First-principles data

When the (112) surface of Mn4GaAl3 (space group Pmmm) (ending in Mn4GaAl3 over Mn4GaAl3) is calculated with r2SCAN, the WF is 4.63 eV.